We ran HSE on TaRuSrO6(11-22) (space group P312) (O termination above SrRuTaO4, from the bulk band edges) and found that its CBM depth below vacuum is 4.56 eV.
We ran PBEsol+D3(BJ) on a sheet of AsO2 (space group Pnma) (1 layer) and found that its CBM depth below vacuum is 4.94 eV.
We ran r²SCAN on zircon-type VHoO4(101) (Ho termination above 2 O, from the bulk band edges) (remark: 4f levels left out) and found that its CBM depth below vacuum is 2.78 eV.
We ran HSE12s on MgSrSi(100) (space group Pnma) (thickness t = 15.5 Å) and found that its CBM depth below vacuum is 4.18 eV.
We ran HISS on CuScOS(101) (space group P4/nmm) (thickness t = 13.2 Å) and found that its CBM depth below vacuum is 2.94 eV.
When Zn2HgSe3(010) (space group Cc) (thickness t = 18.5 Å) is calculated with GGA-PBEsol, the CBM depth below vacuum is 4.66 eV.
When MgCs2Cl4(101) (space group Pnma) (2 Cl termination above Cs and Cl, from the bulk band edges) is calculated with HSE, the CBM depth below vacuum is 1.19 eV.
We ran HSE on the (100) surface of In2AlN3 (space group Cmc21) (ending in In over N, from the bulk band edges) and found that its CBM depth below vacuum is 3.76 eV.